* hexagonal dysprosium tungsten nitride (DyWN₂) in P6₃/mmc: r2SCAN cell volume V (8 atoms) 92.56 Å³
* orthorhombic strontium niobium vanadium oxide (Sr₂NbVO₇) in Cmc2₁: PBE+U volume of the conventional unit cell 605.4 Å³, number of atoms in the cell 44
* KZnGa3P4 in P3m1: PBEsol unit-cell volume (9 atoms) 190.0 Å³, volume per atom 21.11 Å³
* orthorhombic cesium yttrium cadmium selenide (CsYCdSe₃) in Cmcm: r2SCAN+rVV10 unit-cell volume (Z = 4) 745.4 Å³
* tetragonal HfZrGe₂O₈ in P422: PET-OMAD-S (machine-learned potential) volume of the unit cell 122.1 Å³, number of formula units Z 1
* monoclinic nickel platinum telluride (NiPtTe₄) in P2/m: r2SCAN+rVV10 unit-cell volume (Z = 1) 142.9 Å³
* orthorhombic barium iron oxide (Ba₆Fe₂O₉) in Cmmm: r2SCAN+U cell volume V (Z = 2) 600.1 Å³
* D022 niobium trialuminide: r2SCAN cell volume V 126.1 Å³, number of atoms in the cell 8